Sr3AlO4F (space group I4/mcm) by DFT (r2SCAN) -> one-dimensional root-mean-square displacement of oxygen at 0 K 6.3 pm, one-dimensional root-mean-square displacement of oxygen at 300 K 10.4 pm, one-dimensional root-mean-square displacement of fluorine at 0 K 6.6 pm, one-dimensional root-mean-square displacement of fluorine at 300 K 12.4 pm, one-dimensional root-mean-square displacement of aluminum at 0 K 4.3 pm, one-dimensional root-mean-square displacement of aluminum at 300 K 6.6 pm
Sr3Al4O9 (space group P-1) by DFT (r2SCAN) -> one-dimensional root-mean-square displacement of oxygen at 0 K 5.8 pm, one-dimensional root-mean-square displacement of oxygen at 300 K 9.5 pm, one-dimensional root-mean-square displacement of aluminum at 0 K 4.4 pm, one-dimensional root-mean-square displacement of aluminum at 300 K 7.5 pm, one-dimensional root-mean-square displacement of strontium at 0 K 4.1 pm, one-dimensional root-mean-square displacement of strontium at 300 K 8.8 pm
HfZr3O8 (space group P-1) by DFT (r2SCAN) -> one-dimensional root-mean-square displacement of oxygen at 0 K 5.3 pm, one-dimensional root-mean-square displacement of oxygen at 300 K 7.2 pm, one-dimensional root-mean-square displacement of zirconium at 0 K 3.1 pm, one-dimensional root-mean-square displacement of zirconium at 300 K 5.3 pm, one-dimensional root-mean-square displacement of hafnium at 0 K 2.6 pm, one-dimensional root-mean-square displacement of hafnium at 300 K 5.2 pm
trigonal Zn$_{2}$SeS (space group P3m1) by DFT (r2SCAN) -> one-dimensional root-mean-square displacement of sulfur at 0 K 5.0 pm, one-dimensional root-mean-square displacement of sulfur at 300 K 9.3 pm, one-dimensional root-mean-square displacement of zinc at 0 K 4.8 pm, one-dimensional root-mean-square displacement of zinc at 300 K 10.7 pm, one-dimensional root-mean-square displacement of selenium at 0 K 4.1 pm, one-dimensional root-mean-square displacement of selenium at 300 K 9.5 pm
zircon-type PrVO$_{4}$ by DFT (r2SCAN) -> one-dimensional root-mean-square displacement of oxygen at 0 K 6.2 pm, one-dimensional root-mean-square displacement of oxygen at 300 K 10.2 pm, one-dimensional root-mean-square displacement of vanadium at 0 K 3.8 pm, one-dimensional root-mean-square displacement of vanadium at 300 K 7.3 pm, one-dimensional root-mean-square displacement of praseodymium at 0 K 3.2 pm, one-dimensional root-mean-square displacement of praseodymium at 300 K 7.2 pm